First-principles data

At the HSE level, a neutral Zr-on-Hf antisite (site 2 of 4) in a sheet of Hf4ZrSe8Te2 (30-atom cell) (remark: doubtful: the cell may not be fully relaxed) shows an electron affinity of 4.86 eV.
According to GGA-PBEsol, the (112̄0) surface plane of MgCuP in P6₃mc, no. 186 (11.8 Å film) has a surface electron affinity of 3.15 eV.
According to r2SCAN+rVV10, a 2D form of Ge₃As₂P in C2/m, no. 12 (1 layer) has a surface electron affinity of 3.79 eV.
At the LDA level, the (112̄0) surface plane of Al₂BP₂As in P3m1, no. 156 (7.4 Å film) shows a surface electron affinity of 4.65 eV.